Computed values

We ran hybrid DFT (HSE06) on an Ag1 Sr1 Te3 V1(100) slab [P2$_1$/m, no. 11] (slab thickness = 7.6 Å) and found that its net moment is 0.33 μB/atom.
When Cr1 Cu1 Fe4 [F-43m, no. 216] is calculated with r2SCAN+rVV10, the net moment is 2.40 μB/atom.
We ran DFT (r2SCAN) on Cs4 Cu3 F10 [C2, no. 5] and found that its net moment is 0.18 μB/atom.
We ran DFT (r2SCAN) on Cu1 Fe4 Pd15 [P4/mmm, no. 123] and found that its net moment is 0.93 μB/atom.